Calculations on In$_5$B$_2$P$_5$As$_2$ (Imm2, no. 44) with PBEsol yield a cell volume of 602.6 Å³ and a number of formula units Z of 2. With r2SCAN+rVV10, we obtain for C$_{19}$H$_{15}$N$_3$ (P$\bar{1}$, no. 2) a cell volume V of 691.2 Å³ and a number of formula units Z of 2. Calculations on Sb$_2$RuFeO$_6$ (Pmm2, no. 25) with SevenNet-l3i5 (machine-learned potential) (remark: doubtful: it relaxed to a cell whose proportions differ from the given one's by over 8%) yield a unit cell volume (10 atoms) of 146.1 Å³. Calculations on LiScC (F$\bar{4}$3m, no. 216) with r2SCAN yield a unit cell volume (Z = 4) of 149.5 Å³. With HSE06, we obtain for Cu$_4$SiAs$_3$P$_5$ (P$\bar{1}$, no. 2) a unit cell volume of 457.6 Å³, a number of atoms in the cell of 26 and a volume per atom of 17.60 Å³. With r2SCAN, we obtain for LiAuC$_2$ (P$\bar{6}$m2, no. 187) a unit-cell volume (Z = 1) of 64.56 Å³. Calculations on Cu$_2$HgIn$_2$Se$_5$ (Cm, no. 8) with MACE-MPA-0+D3(BJ) (machine-learned potential) yield a volume of the unit cell of 507.4 Å³ and a number of formula units Z of 2. Calculations on ScKTe2 (P-3m1) with PET-OMat-S (machine-learned potential) yield a cell volume V (4 atoms) of 133.3 Å³.